Calculated properties

crystal; space group; functional; NV (300 K) [cm^-3]; valence-band separation Ev1 − Ev2 within the VBM spin channel [eV]; magnitude of the VBM offset between spin channels [eV]
Cs3TiCl6; C2/c; r²SCAN+U+rVV10; 5.2e+20; 0.00; 1.76
Lu2Mn2O7; Fd-3m; r²SCAN+U; 2.3e+20; 0.00; 0.02
TcNpCaO6; P-31c; r2SCAN; 9.2e+19; 0.00; 1.63
Cu2GdCeO2S2; P4mm; r2SCAN; 7.4e+20; 1.28; 1.31
NpAgKBr6; P-31c; r²SCAN+rVV10; 4.4e+20; 0.00; 0.14
Cs2AmCl6; I4/mmm; r²SCAN+rVV10; 4.2e+19; 0.50; 0.88
CsCr(CO3)2; R-3; r²SCAN+U; 1.2e+21; 0.00; 0.49
CdInVCl6; C2; r²SCAN+U+rVV10; 2.1e+19; 0.80; 0.03
MoYBa2O6; P21/c; r²SCAN+U; 2.5e+20; 0.00; 1.68
UGa2BaCl8; Pmmm; r²SCAN+rVV10; 3e+19; 0.30; 0.25
Pb3Cu3P4O16; C2/c; r2SCAN; 4.2e+20; 0.00; 0.37
nickel orthophosphate; Cmce; r²SCAN+U; 1.4e+20; 0.06; 0.09